DFT results

- C30H24N6 [#2]: r2SCAN+rVV10 shifted to the HSE06 gap index of refraction at 41° to the b-axis for a wavelength of 589 nm 1.71, refractive index n for 589 nm light polarised at 16° to the c axis 1.91, refractive index for 589 nm light polarised at an angle of 40° to the a-axis 3.07
- ScInGaTiO6 [#146]: mBEEF computed energy gap 0.00 eV
- Ba2SiN2 [#64], electrons as charge carriers: r2SCAN+SOC (remark: The undoped crystal's own electrons and holes change the coefficient by 10 μV/K or more up to 10²⁰ per cm³ at 300 K, up to 10²⁰ at 600 K and up to 10²¹ at 900 K, and the second set's often at heavier doping and lower temperature too. Those values hang on the overlap, and on giving electrons and holes the same relaxation time. r2SCAN can close a real gap) maximum PF/τ at 300 K 14 ×10¹⁰ W/(m K² s), maximum PF/τ at 600 K 17 ×10¹⁰ W/(m K² s), maximum PF/τ at 900 K 16 ×10¹⁰ W/(m K² s)
- Ga(IO3)3 [#173], vacant Ga site (VGa), in equilibrium with the phases into which the crystal would decompose: r2SCAN with HSE06 band edges (remark: further charges may be stable) formation energy with the Fermi level at midgap 2.67 eV